Simulation summary

With DD-r2SCANH, we obtain for BaZnTe2O7 (Ama2) a calculated direct band gap of 4.565 eV.

Calculations on AgYO$_2$ (P6$_3$/mmc, no. 194) (using the KYO$_2$ cell parameters) with LDA yield a calculated direct band gap of 1.151 eV.

With HSE03, we obtain for K$_3$VTe$_4$ (I$\bar{4}$3m, no. 217) a calculated direct band gap of 1.199 eV.